Computed values

Calculations on Ti₂Lu₂O₇ [C2/m, #12] (for T = 600 K) with DFT-r2SCAN yield a κ_L along a of 3.2 W m⁻¹ K⁻¹, a κ_L,b of 2.8 W m⁻¹ K⁻¹ and a κ_ph ∥ c of 2.9 W m⁻¹ K⁻¹. Calculations on Ta₂InBiO₈ [P1̄, #2] (for T = 600 K) with DFT-r2SCAN yield a κ_L along a of 1.6 W m⁻¹ K⁻¹, a κ_L,b of 1.5 W m⁻¹ K⁻¹ and a κ_ph ∥ c of 1.5 W m⁻¹ K⁻¹. Calculations on NiPS₃ [C2/m, #12] (for T = 600 K) with r²SCAN+rVV10 yield a κ_L of 4.5 W m⁻¹ K⁻¹, a κ_L (isotopically pure) of 4.5 W m⁻¹ K⁻¹, a lattice thermal conductivity at a grain size of 100 nm of 3.2 W m⁻¹ K⁻¹, a lattice thermal diffusivity of 2.1 mm²/s, a C_V per unit volume of 2.14 MJ/(m³ K) and a C_v-weighted anharmonic phonon linewidth as % of frequency of 2.5. With DFT-r2SCAN, we obtain for Ru₂PtBa₆O₁₂Cl₂ [P3̄m1, #164] (for T = 300 K) a κ_L of 1.1 W m⁻¹ K⁻¹, a κ_L (isotopically pure) of 1.1 W m⁻¹ K⁻¹, a lattice thermal conductivity at a grain size of 100 nm of 0.99 W m⁻¹ K⁻¹, a lattice thermal diffusivity of 0.62 mm²/s, a C_V per unit volume of 1.80 MJ/(m³ K) and a C_v-weighted anharmonic phonon linewidth as % of frequency of 4.0. With DFT-r2SCAN, we obtain for YPS [Pnma, #62] (for T = 600 K) a κ_L along a of 3.5 W m⁻¹ K⁻¹, a κ_L,b of 4.3 W m⁻¹ K⁻¹ and a κ_ph ∥ c of 1.9 W m⁻¹ K⁻¹. Calculations on AlSr₃As₃ [Cmce, #64] (for T = 300 K) with r²SCAN+rVV10 yield a κ_L of 1.8 W m⁻¹ K⁻¹, a κ_L (isotopically pure) of 1.8 W m⁻¹ K⁻¹, a lattice thermal conductivity at a grain size of 100 nm of 1.3 W m⁻¹ K⁻¹, a lattice thermal diffusivity of 1.3 mm²/s, a C_V per unit volume of 1.38 MJ/(m³ K) and a C_v-weighted anharmonic phonon linewidth as % of frequency of 1.4. With DFT-r2SCAN, we obtain for Zn₂Ca₂P₃ [C2/m, #12] (for T = 300 K) a κ_L of 3.1 W m⁻¹ K⁻¹, a κ_L (isotopically pure) of 3.2 W m⁻¹ K⁻¹, a lattice thermal conductivity at a grain size of 100 nm of 2.2 W m⁻¹ K⁻¹, a lattice thermal diffusivity of 1.6 mm²/s, a C_V per unit volume of 1.92 MJ/(m³ K) and a C_v-weighted anharmonic phonon linewidth as % of frequency of 2.1. Calculations on YAsO₃ [R3m, #160] (for T = 300 K) with DFT-r2SCAN yield a κ_L along a of 8.7 W m⁻¹ K⁻¹, a κ_L,b of 8.7 W m⁻¹ K⁻¹ and a κ_ph ∥ c of 6.2 W m⁻¹ K⁻¹. Calculations on NaHoSe2 [R-3m] (at 600 K) with r²SCAN+rVV10 yield a κ_L of 1.8 W m⁻¹ K⁻¹, a κ_L (isotopically pure) of 1.8 W m⁻¹ K⁻¹, a lattice thermal conductivity at a grain size of 100 nm of 1.6 W m⁻¹ K⁻¹, a lattice thermal diffusivity of 1.1 mm²/s, a C_V per unit volume of 1.66 MJ/(m³ K) and a C_v-weighted anharmonic phonon linewidth as % of frequency of 4.4. Calculations on PdFeZr₂Sb₂ [I4̄2d, #122] (for T = 600 K) with DFT-r2SCAN yield a κ_L of 5.0 W m⁻¹ K⁻¹, a κ_L (isotopically pure) of 5.0 W m⁻¹ K⁻¹, a lattice thermal conductivity at a grain size of 100 nm of 3.7 W m⁻¹ K⁻¹, a lattice thermal diffusivity of 2.5 mm²/s, a C_V per unit volume of 2.03 MJ/(m³ K) and a C_v-weighted anharmonic phonon linewidth as % of frequency of 1.2. Calculations on BaCaAl4O8 [Imm2] (at 600 K) with DFT-r2SCAN yield a κ_L along a of 2.5 W m⁻¹ K⁻¹, a κ_L,b of 2.7 W m⁻¹ K⁻¹ and a κ_ph ∥ c of 2.5 W m⁻¹ K⁻¹. Calculations on ZrAg₂TeO₆ [R3̄, #148] (for T = 300 K) with DFT-r2SCAN yield a κ_L of 4.0 W m⁻¹ K⁻¹, a κ_L (isotopically pure) of 4.0 W m⁻¹ K⁻¹, a lattice thermal conductivity at a grain size of 100 nm of 3.3 W m⁻¹ K⁻¹, a lattice thermal diffusivity of 1.5 mm²/s, a C_V per unit volume of 2.71 MJ/(m³ K) and a C_v-weighted anharmonic phonon linewidth as % of frequency of 2.8. Calculations on CrLaTeO₆ [P3̄1c, #163] (for T = 300 K) with r²SCAN+U yield a κ_L along a of 8.6 W m⁻¹ K⁻¹, a κ_L,b of 8.6 W m⁻¹ K⁻¹ and a κ_ph ∥ c of 6.2 W m⁻¹ K⁻¹. Calculations on Cs2K2TeO5 [P42/mnm] (at 300 K) with DFT-r2SCAN yield a κ_L along a of 0.68 W m⁻¹ K⁻¹, a κ_L,b of 0.68 W m⁻¹ K⁻¹ and a κ_ph ∥ c of 0.98 W m⁻¹ K⁻¹. With DFT-r2SCAN, we obtain for PtAgTeO₆ [C2/c, #15] (for T = 300 K) a κ_L of 9.4 W m⁻¹ K⁻¹, a κ_L (isotopically pure) of 9.5 W m⁻¹ K⁻¹, a lattice thermal conductivity at a grain size of 100 nm of 6.1 W m⁻¹ K⁻¹, a lattice thermal diffusivity of 3.8 mm²/s, a C_V per unit volume of 2.47 MJ/(m³ K) and a C_v-weighted anharmonic phonon linewidth as % of frequency of 0.94. Calculations on norrishite (Mn₂LiKSi₄O₁₂) (for T = 600 K) with r²SCAN+U yield a κ_L of 3.2 W m⁻¹ K⁻¹, a κ_L (isotopically pure) of 3.2 W m⁻¹ K⁻¹, a lattice thermal conductivity at a grain size of 100 nm of 3.0 W m⁻¹ K⁻¹, a lattice thermal diffusivity of 1.0 mm²/s, a C_V per unit volume of 3.06 MJ/(m³ K) and a C_v-weighted anharmonic phonon linewidth as % of frequency of 7.5. With DFT-r2SCAN, we obtain for ZnCr2Se4 [Fd-3m] (at 600 K) a κ_L of 6.1 W m⁻¹ K⁻¹, a κ_L (isotopically pure) of 6.1 W m⁻¹ K⁻¹, a lattice thermal conductivity at a grain size of 100 nm of 3.6 W m⁻¹ K⁻¹, a lattice thermal diffusivity of 3.1 mm²/s, a C_V per unit volume of 1.95 MJ/(m³ K) and a C_v-weighted anharmonic phonon linewidth as % of frequency of 1.6. Calculations on CuZn₂P₂O₈ [P1̄, #2] (for T = 600 K) with DFT-r2SCAN yield a κ_L along a of 4.3 W m⁻¹ K⁻¹, a κ_L,b of 3.5 W m⁻¹ K⁻¹ and a κ_ph ∥ c of 2.8 W m⁻¹ K⁻¹. With r²SCAN+rVV10, we obtain for As₂TeSe₂ [C2/m, #12] (for T = 300 K) a κ_L along a of 0.62 W m⁻¹ K⁻¹, a κ_L,b of 2.7 W m⁻¹ K⁻¹ and a κ_ph ∥ c of 0.83 W m⁻¹ K⁻¹. With r²SCAN+U, we obtain for Mn₃NiMgO₈ [R3̄m, #166] (for T = 300 K) a κ_L of 19 W m⁻¹ K⁻¹, a κ_L (isotopically pure) of 19 W m⁻¹ K⁻¹, a lattice thermal conductivity at a grain size of 100 nm of 11 W m⁻¹ K⁻¹, a lattice thermal diffusivity of 6.8 mm²/s, a C_V per unit volume of 2.73 MJ/(m³ K) and a C_v-weighted anharmonic phonon linewidth as % of frequency of 0.91. With r²SCAN+U+rVV10, we obtain for MoO₂ [R3m, #160] (for T = 300 K) a κ_L along a of 200 W m⁻¹ K⁻¹, a κ_L,b of 200 W m⁻¹ K⁻¹ and a κ_ph ∥ c of 4.8 W m⁻¹ K⁻¹. Calculations on Sr3Sc(BO3)3 [R-3] (at 300 K) with DFT-r2SCAN yield a κ_L of 2.0 W m⁻¹ K⁻¹, a κ_L (isotopically pure) of 2.0 W m⁻¹ K⁻¹, a lattice thermal conductivity at a grain size of 100 nm of 1.7 W m⁻¹ K⁻¹, a lattice thermal diffusivity of 0.85 mm²/s, a C_V per unit volume of 2.31 MJ/(m³ K) and a C_v-weighted anharmonic phonon linewidth as % of frequency of 2.6. With DFT-r2SCAN, we obtain for GaInZn₂O₅ [P6₃/mmc, #194] (for T = 600 K) a κ_L along a of 12 W m⁻¹ K⁻¹, a κ_L,b of 12 W m⁻¹ K⁻¹ and a κ_ph ∥ c of 7.0 W m⁻¹ K⁻¹. With r²SCAN+rVV10, we obtain for Mo₃VSe₈ [P6̄m2, #187] (for T = 600 K) a κ_L of 14 W m⁻¹ K⁻¹, a κ_L (isotopically pure) of 15 W m⁻¹ K⁻¹, a lattice thermal conductivity at a grain size of 100 nm of 8.8 W m⁻¹ K⁻¹, a lattice thermal diffusivity of 7.3 mm²/s, a C_V per unit volume of 1.96 MJ/(m³ K) and a C_v-weighted anharmonic phonon linewidth as % of frequency of 0.97. With r²SCAN+U, we obtain for Mn₃P₂O₈ [P2₁/c, #14] (for T = 300 K) a κ_L along a of 1.6 W m⁻¹ K⁻¹, a κ_L,b of 2.1 W m⁻¹ K⁻¹ and a κ_ph ∥ c of 1.3 W m⁻¹ K⁻¹. With r²SCAN+rVV10, we obtain for Ga₂Cs₂As₂O [C2/m, #12] (for T = 300 K) a κ_L of 2.4 W m⁻¹ K⁻¹, a κ_L (isotopically pure) of 2.4 W m⁻¹ K⁻¹, a lattice thermal conductivity at a grain size of 100 nm of 1.7 W m⁻¹ K⁻¹, a lattice thermal diffusivity of 1.6 mm²/s, a C_V per unit volume of 1.49 MJ/(m³ K) and a C_v-weighted anharmonic phonon linewidth as % of frequency of 2.4. With r²SCAN+rVV10, we obtain for Ca(ClO2)2 [Ccce] (at 300 K) a κ_L along a of 6.1 W m⁻¹ K⁻¹, a κ_L,b of 1.3 W m⁻¹ K⁻¹ and a κ_ph ∥ c of 5.0 W m⁻¹ K⁻¹. With DFT-r2SCAN, we obtain for DyMoO4F [P21/c] (at 600 K) a κ_L of 1.5 W m⁻¹ K⁻¹, a κ_L (isotopically pure) of 1.5 W m⁻¹ K⁻¹, a lattice thermal conductivity at a grain size of 100 nm of 1.3 W m⁻¹ K⁻¹, a lattice thermal diffusivity of 0.54 mm²/s, a C_V per unit volume of 2.73 MJ/(m³ K) and a C_v-weighted anharmonic phonon linewidth as % of frequency of 6.4. Calculations on WBa₂N₃ [P1̄, #2] (for T = 300 K) with DFT-r2SCAN yield a κ_L of 2.7 W m⁻¹ K⁻¹, a κ_L (isotopically pure) of 2.7 W m⁻¹ K⁻¹, a lattice thermal conductivity at a grain size of 100 nm of 2.0 W m⁻¹ K⁻¹, a lattice thermal diffusivity of 1.5 mm²/s, a C_V per unit volume of 1.73 MJ/(m³ K) and a C_v-weighted anharmonic phonon linewidth as % of frequency of 2.3. With DFT-r2SCAN, we obtain for SrGeO₃ [C2/c, #15] (for T = 300 K) a κ_L along a of 1.9 W m⁻¹ K⁻¹, a κ_L,b of 1.6 W m⁻¹ K⁻¹ and a κ_ph ∥ c of 2.6 W m⁻¹ K⁻¹. Calculations on HfF₄ [P2₁/c, #14] (for T = 600 K) with DFT-r2SCAN yield a κ_L along a of 2.8 W m⁻¹ K⁻¹, a κ_L,b of 2.8 W m⁻¹ K⁻¹ and a κ_ph ∥ c of 2.3 W m⁻¹ K⁻¹. Calculations on CaB₂S₄ [Cccm, #66] (for T = 300 K) with DFT-r2SCAN yield a κ_L along a of 18 W m⁻¹ K⁻¹, a κ_L,b of 4.5 W m⁻¹ K⁻¹ and a κ_ph ∥ c of 4.1 W m⁻¹ K⁻¹.